Computed values

Q: What does r²SCAN give for benitoite-type BaSi4O9?
A: The specific heat at 300 K is 0.554 J/(g K).

Q: What does r²SCAN+rVV10 give for Ba2Be2P3 [C2/m]?
A: The density is 3.99 g/cm³, the energy above competing phases is 95 meV/atom, the cohesive energy is 4.16 eV/atom and the states at Fermi level is 0.11 per eV per atom.

Q: What does r²SCAN+U give for MnFeTi(PO4)3 [R3c]?
A: The rms displacement along one axis at 298 K (Mn) is 0.097 Å, the rms displacement along one axis at 298 K (Fe) is 0.070 Å, the rms displacement along one axis at 298 K (Ti) is 0.066 Å, the rms displacement along one axis at 298 K (P) is 0.066 Å and the rms displacement along one axis at 298 K (O) is 0.098 Å.

Task: estimate the r²SCAN result for Sn2Pd7InAu2 [No. 8] (under an applied pressure of 5 GPa).
Answer: longest distance from In to its first shell of neighbours 3.069 Å and change in volume -3.241 %

Task: estimate the r²SCAN result for antiferroelectric lead(II) zirconate.
Answer: hole mass (along c) 0.68 m_e, hole mass (along b) 0.86 m_e and hole mass (along a) 1.2 m_e

Q: What does r²SCAN give for MoVCa2N4 [No. 194] (remark: the magnetic order is undecided)?
A: The magnetic moment is 0.13 μB per atom.

Task: estimate the r²SCAN result for TaSr2Na3O6 [No. 12].
Answer: field gradient Vzz (Sr) 8.29 ×10²¹ V/m², field gradient's asymmetry (Sr) 0.33, quadrupole coupling size (Sr) 61.1 MHz, highest NQR line (Sr) 10.1 MHz, field gradient Vzz (Ta) -3.54 ×10²¹ V/m² and field gradient's asymmetry (Ta) 0.22

Q: What does r²SCAN give for Sn5Al2Ca5 [No. 12]?
A: The permittivity at 633 nm (ε1) is 4.5 and the permittivity at 633 nm (ε2) is 22.

Task: estimate the r²SCAN+rVV10 result for TcCaCl6 [No. 12].
Answer: quadrupole coupling size (Tc) 4.31 MHz and highest NQR line (Tc) 0.717 MHz

Task: estimate the HSE06 result for electrons as charge carriers in TmTlS2 [No. 166].
Answer: Seebeck coefficient at 600 K (doping 1e+18 per cm³) -651 μV/K, Seebeck coefficient at 600 K (doping 1e+19 per cm³) -453 μV/K, Seebeck coefficient at 600 K (doping 1e+20 per cm³) -258 μV/K and Seebeck coefficient at 600 K (doping 1e+21 per cm³) -92 μV/K

Q: What does r²SCAN give for Sr3MgGe2O8 [C2/c]?
A: The electronic permittivity is 3.23, the ionic permittivity is 12.3, the refractive index is 1.80, the birefringence is 0.033, the reflectance below the gap is 0.081 and the electronic polarisability is 19.3 Å³ per formula unit.

Task: estimate the r²SCAN with HSE06 band edges result for N on O's site in Na3OCl [Pm-3m].
Answer: unpaired electrons (charge +1) 2, unpaired electrons (charge 0) 1 and unpaired electrons (charge -1) 0.00

Task: estimate the r²SCAN+rVV10 result for amorphous Hf54Zr46 oxide (remark: a learned potential made the glass).
Answer: mean Born charge (Hf) 5.02 e, mean Born charge (O) -2.54 e and mean Born charge (Zr) 5.16 e

Q: What does HSE06 give for Gd on Ca's site in CaWO4 [I41/a] (remark: further charges may be stable; 4f levels left out)?
A: The transition level above valence band (+1/0) is 4.91 eV and the transition level below conduction band (+1/0) is 0.77 eV.

Q: What does r²SCAN give for PdWV6 [No. 69]?
A: The lattice constant a is 6.000 Å, the lattice constant b is 6.004 Å, the lattice constant c is 12.13 Å, the density is 9.054 g/cm³ and the mean distance to the nearest neighbour is 2.577 Å.

Q: What does r²SCAN give for K2MoO2(P2O7) [C2/c]?
A: The electrons per atom (filled shells, K 3p) is 6.0, the band centre from the valence band top (filled shells, K 3p) is -10.64 eV, the electrons per atom (filled shells, Mo 4d) is 3.4, the band centre from the valence band top (filled shells, Mo 4d) is -3.93 eV, the electrons per atom (filled shells, P 3p) is 1.1 and the band centre from the valence band top (filled shells, P 3p) is -4.93 eV.

Q: What does r²SCAN+rVV10 give for Tl3CsBr8 [No. 164]?
A: The electrons per atom (filled shells, Cs 5p) is 6.0, the band centre from the valence band top (filled shells, Cs 5p) is -6.41 eV, the electrons per atom (filled shells, Tl 6s) is 1.4, the band centre from the valence band top (filled shells, Tl 6s) is -4.50 eV, the electrons per atom (filled shells, Tl 6p) is 1.2 and the electrons per atom (filled shells, Br 4p) is 5.4.

Q: What does HSE06 give for Al3GaN3Sb [No. 156] (remark: doubtful: it includes the strain energy of another functional's geometry)?
A: The formation energy is -0.94 eV per atom.

Q: What does r²SCAN give for In2Au2Pd3 [No. 166]?
A: The states at the Fermi level is 0.31 per eV per atom.

Q: What does r²SCAN give for NiB [Cmcm] (at 600 K)?
A: The median free path (heat carriers) is 16 nm, the median speed (heat carriers) is 3.5 km/s and the median lifetime (heat carriers) is 4.3 ps.

Task: estimate the r²SCAN result for PbSnF6 [R-3].
Answer: formation energy -2.68 eV per atom

Task: estimate the HSE06 result for GaCdSm [No. 189].
Answer: undoped conductivity over relaxation time (300 K) 59 ×10¹⁸ per Ω m s, undoped conductivity over relaxation time (600 K) 59 ×10¹⁸ per Ω m s and undoped conductivity over relaxation time (900 K) 61 ×10¹⁸ per Ω m s

Q: What does r²SCAN give for LiBS2O8 [Pc]?
A: The mean Bader basin volume (Li) is 3.3 Å³, the mean Bader basin volume (B) is 1.1 Å³, the mean Bader basin volume (S) is 3.5 Å³ and the mean Bader basin volume (O) is 16.4 Å³.

Q: What does r²SCAN give for Bi3Al8Sr14 [No. 148]?
A: The net spin moment (with spin-orbit coupling) is 0.51 μB per formula unit.

Task: estimate the r²SCAN+U+rVV10 result for MnAgSrCl6 [No. 163].
Answer: magnetic moment 0.44 μB per atom

Task: estimate the r²SCAN result for SnCu3S4 [No. 121].
Answer: unscreened plasma energy of free electrons 2.93 eV, lowest plasmon 1.26 eV, width of clear window above plasmon 0.34 eV, sunlight absorbed by an opaque piece 69 %, daylight through a 10 nm film 65 % and width of hyperbolic range 0.00 eV

Task: estimate the r²SCAN result for LaNiIn [P-62m].
Answer: rms displacement at 298 K (La, c) 0.099 Å, rms displacement at 298 K (La, perpendicular to c) 0.102 Å, rms displacement at 298 K (Ni, c) 0.113 Å, rms displacement at 298 K (Ni, perpendicular to c) 0.126 Å, rms displacement at 298 K (In, c) 0.105 Å and rms displacement at 298 K (In, perpendicular to c) 0.097 Å

Task: estimate the r²SCAN+U result for NdNiB5O10 [P21/c].
Answer: other spins edge below the valence band top 0.15 eV and other spins edge above the conduction band bottom 2.41 eV

Q: What does r²SCAN+U give for AlW3O8 [P-1]?
A: The elastic constant (C24) is -6.1 GPa, the elastic constant (C25) is -13.9 GPa, the elastic constant (C26) is -28.7 GPa, the elastic constant (C34) is -0.5 GPa, the elastic constant (C35) is -10.0 GPa and the elastic constant (C36) is -26.0 GPa.

Task: estimate the PBEsol result for a Cd-for-Mg substitution (Cd_Mg) (next to 12 Mg) in RuSc2Mg3 [No. 123] (1/27 substitution).
Answer: density of states within about 0.4 eV of the Fermi level 0.462 states/eV per atom

Q: What does r²SCAN give for BaSiP2O8 [No. 12]?
A: The electrons per atom (filled shells, O 2p) is 5.1 and the band centre from the valence band top (filled shells, O 2p) is -3.06 eV.

Task: estimate the PBEsol result for beta-lithium orthophosphate (uniaxial strain ε = -2% along [100]).
Answer: lowest optical phonon at the zone centre (negative if imaginary) 152.9 cm⁻¹, mean electronic relative permittivity 2.579 and long-wavelength refractive index (mean over directions) 1.606
Experimentally, unstrained Li3PO4 (lithiophosphate, Pmn21) has a refractive index of 1.567 (at 589 nm, greatest principal value).